Simulation summary

vdW-DF3-opt1 gives Bi2TiHf3As2 (No. 164) (P-3m1 order with 0% unlike pairs) a theoretical energy gap of 0.00 eV.

HSE06 gives SrCeI4 (C2/c) a theoretical energy gap of 0.87 eV.

r2SCAN gives AuInGeS3 (Cmcm) a theoretical energy gap of 0.91 eV.

r2SCAN gives Li4GeTcO6 (C2) a theoretical energy gap of 2.01 eV.

PBEsol predicts that In2GaSb3 (I-4m2) has a theoretical energy gap of 0.00 eV.

r2SCAN predicts that Mn7C3 (No. 62) has a theoretical energy gap of 0.00 eV.

LDA+U+SOC gives CrPbInF6 (No. 143) a theoretical energy gap of 1.97 eV.

PBEsol predicts that Mn5Si (No. 123) has a theoretical energy gap of 0.00 eV.